Computed values

InGaZnO4 (space group P2/m), Sn on Ga's site next to a vacancy of In, an ordered alloy
functional: HSE06 hybrid DFT
remark: Sn_Ga–v_In(-2) can rearrange into a lower defect; Sn_Ga–v_In can rearrange into a lower defect; shallow levels aren't counted
lowest stable q: -2 e

zinc-blende SiGe (space group F-43m), As on Si's site next to As on Si's site, an ordered alloy
functional: HSE06 hybrid DFT
remark: As_Si–As_Si can rearrange into a lower defect; shallow levels aren't counted
lowest stable q: 1 e